Simulation summary

PbZrO3 (R3c) was studied in r2SCAN, where its modulus of elasticity in shear equals 55 GPa and its modulus of elasticity in tension equals 136 GPa.

Within HSE06, Mg2Am3Sb3O14 (R-3m) is found to have a calculated bandgap energy of 2.34 eV.

Within r2SCAN + SOC, Cu₆TaNbS₈ (#115) is found to have an undoped thermopower at 900 K with ∇T along a of 150 μV K⁻¹ and an intrinsic Seebeck coefficient along the c axis at 900 K of 157 μV K⁻¹.

SrHf4S8 (C2/m) was studied in r2SCAN+rVV10, where its 5d-projected electron count per Hf site in the occupied bands equals 2.8, its 3p-projected electron count per S site in the occupied bands equals 4.7 and its normalized first moment of the occupied S 3p projected density of states about E_F equals -4.33 eV.

InGeO₂(101̄1) (#166) was studied in r2SCAN (remark: perhaps lowered by a distortion), where its surface energy equals 0.44 J m-2.

UCo(211) (#199) (terminated by UCo over U) was studied in r2SCAN, where its work function φ equals 3.39 eV.

Within r2SCAN, Ag6AuIn2 (C2/m) is found to have a zz component of the In electric-field-gradient tensor in its principal axis system of 0.79 ×10²¹ V/m², a η of the EFG at In of 0.22, a magnitude of C_Q(In) of 14.8 MHz and a highest NQR transition frequency for In of 2.46 MHz.

Within HSE06 + SOC, the junction between In₀.₆₈₇₅Al₀.₀₆₂₅Ga₀.₂₅As and InP, strained to InP (110) is found to have an E_c(InP) - E_c(In₀.₆₈₇₅Al₀.₀₆₂₅Ga₀.₂₅As) of 0.278 eV, an E_v(In₀.₆₈₇₅Al₀.₀₆₂₅Ga₀.₂₅As) - E_v(InP) of 0.475 eV, a calculated energy gap of In₀.₆₈₇₅Al₀.₀₆₂₅Ga₀.₂₅As of 0.631 eV and a calculated energy gap of InP of 1.384 eV.